First-principles data

## Ca2Ir2Al7Cd (P2/m)
HSE06 results
unit-cell volume (Z = 1): 233.0 Å³
volume per atom: 19.41 Å³